Computed values

Compound; Space group; Case; Theory; Remark; Result; experiment
SrBi₂O₄(100)/trigonal SiO₂(011̄1) heterojunction; -; -; r2SCAN+rVV10 with HSE06 band edges; -; "valence band offset of SrBi₂O₄ with respect to SiO₂ 2.95 eV; conduction band offset of SrBi₂O₄ with respect to SiO₂ -1.38 eV"; -
ordered Hf₁.₅Zr₀.₅Ni₃; Cm; -; hybrid DFT (HSE06); -; calculated band gap 0.00 eV; -
Y4GeTe2Se; P2/m; -; r2SCAN+rVV10; -; bulk modulus K 71 GPa; -
ordered MgAl₁.₅In₀.₅O₄; Cm; -; optPBE-vdW; -; volume per atom 9.6 Å³/atom; -
Ge(110)/Sr₂SnS₄(010) interface; -; -; r2SCAN+rVV10; -; "interfacial work of separation 0.940 J/m^2; shortest distance across the interface 2.23 Å; interface dipole potential step ΔV 0.921 eV"; -
Fe₃CoB₃; I4̄m2; -; DFT (r2SCAN); -; "ρ_calc 7.12 g cm⁻³; signed distance to the hull of all other phases (positive above) 153 meV atom⁻¹; E_coh 5.44 eV/atom; D(EF) 0.46 per eV per atom"; -
Cs₃YU₂Te₆; C2/m; -; r2SCAN+rVV10; -; "effective valence band density of states (300 K) 6.7e+20 per cm³; ΔE to next VB (same spin) 0.00 eV; energy distance to the opposite-spin VBM 1.43 eV"; -
CsSb2F7; C2/c; -; DFT (r2SCAN); -; bulk modulus K 15 GPa; -
CaMg₃Nb₅; P4/nmm; -; DFT (r2SCAN); -; "signed distance to the hull of all other phases (positive above) 54 meV atom⁻¹; D(EF) 1.02 per eV per atom"; -
RbBiSnBr₆; P312; -; r2SCAN+rVV10; -; "electron effective mass for density of states calculations 0.70 m_0; effective density of states for electrons at T = 300 K 1.5e+19 per cm³; energy distance from the lowest conduction band to the next 0.42 eV; effective mass of holes 4.8 m_0; hole density-of-states effective mass 6.1 m_0; effective valence band density of states (300 K) 3.8e+20 per cm³"; -
YScGe₂O₇; C2; under biaxial strain of -0.8% in the (001) plane; DFT (r2SCAN); -; lowest optical phonon frequency at Γ (imaginary shown as negative) 85.94 cm-1; -
Ni2In-type Rb₂S; -; -; r2SCAN+rVV10; -; "electron effective mass for density of states calculations 0.30 m_0; effective density of states for electrons at T = 300 K 4.2e+18 per cm³; energy distance from the lowest conduction band to the next 1.25 eV; effective mass of holes 0.98 m_0; hole density-of-states effective mass 1.1 m_0; effective valence band density of states (300 K) 2.9e+19 per cm³"; -
RbNiPdF₆; C2; -; r2SCAN+U shifted to the HSE06 gap; -; "n∞ 1.55; high-frequency dielectric constant 2.40; refractive index at 589 nm 1.58; birefringence in the long-wavelength limit 0.082; optical birefringence at 589 nm 0.096; reciprocal dispersive power 19"; -
SrPt₄In; F4̄3m; Tl-for-In substitution (Tl_In), site fraction 1/4; DFT-LDA; -; substitution energy 0.35 eV; -
cassiterite (SnO₂); -; uniaxially strained by -0.8% along [110]; rVV10; -; calculated band gap 0.44 eV; unstrained SnO2 (tetragonal, P42/mnm): band gap 3.6 eV
TiGeTe₆; C2/m; Te vacancy (V_Te), 4i site at (0.35, 0, 0.98), under the growth conditions most favorable for the defect; r2SCAN+rVV10 with HSE06 band edges; -; formation energy (charge -2, Fermi level at VBM) 1.35 eV; -
Na₃DyCl₆; P2₁/c; -; r2SCAN+rVV10; -; "electron mass 18° off the a-axis 4.3 m_0; electron effective mass me* at 18° from the (001) normal 9.0 m_0; conduction-band effective mass along b 11 m_0"; -
MnNi₆Ir; P4/mmm; -; DFT (r2SCAN); -; "unscreened Drude ħω_p 5.47 eV; LSPR quality factor −ε′/ε″ (λ = 633 nm) 0.37; absorptance averaged over the solar spectrum in the opaque limit 32 %; visible light transmittance of a 10 nm film 17 %; spectral extent of optical hyperbolicity 0.00 eV; avg. Im ε_inter for λ from 800 to 2500 nm 46"; -
IrRh2Zn; I-4m2; -; DFT (r2SCAN); -; volume per atom 13.7 Å³/atom; -
SrAl₂Sb₂; R3̄m; -; r2SCAN+rVV10; -; "modulus of rigidity 30.5 GPa; Young's modulus (Y) 75.9 GPa; negative ratio of transverse to axial strain 0.24; ρ_calc 4.29 g cm⁻³; bulk modulus 48.8 GPa; universal anisotropy 0.89"; -
Gd4GeO8; Pnma; -; DFT (r2SCAN); -; "me* along c 0.53 m_0; conduction-band effective mass along b 0.60 m_0; electron effective mass me* along the a direction 0.64 m_0"; -
KFeO₂; I4̄2d; -; r2SCAN+U; -; magnetic moment 0.00 μ_B/atom; -
alpha-CuMoO₄; -; -; DFT (r2SCAN); -; "modulus of rigidity 22.0 GPa; Young's modulus (Y) 58.4 GPa; negative ratio of transverse to axial strain 0.32; ρ_calc 4.29 g cm⁻³; bulk modulus 48.3 GPa; universal anisotropy 1.6"; CuMoO4 (α, P-1): bulk modulus 67 GPa (second-order Birch-Murnaghan fit, B' fixed at 4, high-pressure powder XRD)
KBiP2Se6; P21; -; r2SCAN and r2SCAN+rVV10; -; "n for E ∥ (θ = 10° from z, φ = 180° from x) 2.597; n for E ∥ (θ = 80° from z, φ = 0° from x) 2.719; refractive index for light polarized along the b axis 2.849"; -
hcp Rh; -; -; DFT (r2SCAN); -; ρλ along the worst axis 4.44 ×10⁻¹⁶ Ω m²; -
Ba3SrCa2W2O12; P1; holes; r2SCAN + SOC; -; "(S²σ/τ)_max at T = 300 K 16 ×10¹⁰ W/(m K² s); (S²σ/τ)_max at T = 600 K 19 ×10¹⁰ W/(m K² s); (S²σ/τ)_max at T = 900 K 20 ×10¹⁰ W/(m K² s)"; -
NaPO₃; P1̄; O vacancy (V_O), 2i site at (0.13, 0.73, 0.51), under the growth conditions most favorable for the defect; r2SCAN with HSE06 band edges; further charges may be stable; "formation energy (charge +2, Fermi level at VBM) -4.15 eV; formation energy (charge +1, Fermi level at VBM) -0.88 eV; formation energy (charge 0, Fermi level at VBM) 1.09 eV"; -
Ca₃Al₂Ge₂; Immm; -; DFT (r2SCAN); -; volume per atom 24.8 Å³/atom; -
LaCr2Si2C; P4/mmm; -; DFT (r2SCAN); -; magnetic moment 0.00 μ_B/atom; -
zinc-blende AlP; -; -; AM05; -; calculated band gap 1.53 eV; band gap 2.5 eV (0 K)
Zr₂MnFe₃; R3̄m; (101̄1) slab; DFT (r2SCAN); -; surface energy 2.27 J/m^2; -
Mg3(BO3)(CO3)(OH); Cm; -; hybrid DFT (HSE06); -; volume per atom 9.3 Å³/atom; -